BaBS3 (P2_1/c, no. 14)
functional: DFT-r2SCAN
shear modulus G: 13 GPa
modulus of elasticity in tension: 34 GPa

Li5Ni3N3 (P-62m)
functional: DFT-r2SCAN
shear modulus G: 51 GPa
modulus of elasticity in tension: 127 GPa

V3MoO6 (Ia-3, no. 206)
functional: r2SCAN+U
shear modulus G: 79 GPa
modulus of elasticity in tension: 212 GPa

Sr2Pd4Ge3Sb (P-4m2, no. 115)
functional: DFT-r2SCAN
shear modulus G: 27.9 GPa
modulus of elasticity in tension: 75.8 GPa
Poisson ratio (ν): 0.36
theoretical density: 7.54 g/cm³
B: 89.9 GPa
universal anisotropic index: 0.61

Ca4ScSn3 (I4/mcm, no. 140)
functional: DFT-r2SCAN
shear modulus G: 22 GPa
modulus of elasticity in tension: 56 GPa

ZnMn2S4 (Fd-3m)
functional: DFT-r2SCAN
shear modulus G: 17.3 GPa
modulus of elasticity in tension: 48.4 GPa
Poisson ratio (ν): 0.40
theoretical density: 3.90 g/cm³
B: 83.2 GPa
universal anisotropic index: 16

Ba2ZnGa3Sn4 (P-4m2, no. 115)
functional: DFT-r2SCAN
shear modulus G: 23.3 GPa
modulus of elasticity in tension: 60.1 GPa
Poisson ratio (ν): 0.29
theoretical density: 6.32 g/cm³
B: 47.6 GPa
universal anisotropic index: 0.70

La3AsN (C2/m, no. 12)
functional: r2SCAN+rVV10
shear modulus G: 25.7 GPa
modulus of elasticity in tension: 66.3 GPa
Poisson ratio (ν): 0.29
theoretical density: 6.04 g/cm³
B: 51.5 GPa
universal anisotropic index: 0.44

Ca3CdO4 (Imm2, no. 44)
functional: DFT-r2SCAN
shear modulus G: 32 GPa
modulus of elasticity in tension: 87 GPa

Sc3Ru2Pd (P4/mmm, no. 123)
functional: DFT-r2SCAN
shear modulus G: 60.3 GPa
modulus of elasticity in tension: 158 GPa
Poisson ratio (ν): 0.31
theoretical density: 7.33 g/cm³
B: 140 GPa
universal anisotropic index: 0.35

Zn2FeWO6 (P1, no. 1)
functional: r2SCAN+U
shear modulus G: 59.8 GPa
modulus of elasticity in tension: 159 GPa
Poisson ratio (ν): 0.33
theoretical density: 7.11 g/cm³
B: 155 GPa
universal anisotropic index: 0.19

Cu2CdO2 (P-4c2, no. 116)
functional: r2SCAN+rVV10
shear modulus G: 11 GPa
modulus of elasticity in tension: 33 GPa

CdZn2PBr3 (Pm)
functional: r2SCAN+rVV10
shear modulus G: 12.0 GPa
modulus of elasticity in tension: 31.7 GPa
Poisson ratio (ν): 0.32
theoretical density: 4.52 g/cm³
B: 28.3 GPa
universal anisotropic index: 1.8

maricite-type NaFePO4
functional: r2SCAN+U
shear modulus G: 46.7 GPa
modulus of elasticity in tension: 120 GPa
Poisson ratio (ν): 0.29
theoretical density: 3.72 g/cm³
B: 94.5 GPa
universal anisotropic index: 0.37
experimental value: density = 3.66 g/cm³ (maricite)

Heusler MgPd2Sb
functional: DFT-r2SCAN
shear modulus G: 30.7 GPa
modulus of elasticity in tension: 84.7 GPa
Poisson ratio (ν): 0.38
theoretical density: 8.72 g/cm³
B: 119 GPa
universal anisotropic index: 2.8

C14H8CuN6O2 (P-1, no. 2)
functional: r2SCAN+rVV10
shear modulus G: 6.7 GPa
modulus of elasticity in tension: 17.6 GPa
Poisson ratio (ν): 0.31
theoretical density: 1.90 g/cm³
B: 14.6 GPa
universal anisotropic index: 5.2